We ran r2SCAN + spin-orbit coupling on monoclinic Cs$_{2}$U$_{2}$O$_{7}$ [C2/m] (remark: The undoped crystal's own electrons and holes change the coefficient by 10 μV/K or more up to 10¹⁸ per cm³ at 900 K, and the second set's often at heavier doping and lower temperature too. Those values hang on the gap, and on giving electrons and holes the same relaxation time. r2SCAN usually makes a gap too narrow. HSE06 gives these bands a gap of 2.96 eV) and found that its intrinsic conductivity per unit relaxation time (σ/τ) along the best-conducting principal axis at T = 900 K is 0.0023 ×10¹⁸ per Ω m s, its undoped σ/τ along the second-best conducting axis at 900 K is 0.0020 ×10¹⁸ per Ω m s and its undoped σ/τ along the least conducting axis at 900 K is 0.00017 ×10¹⁸ per Ω m s.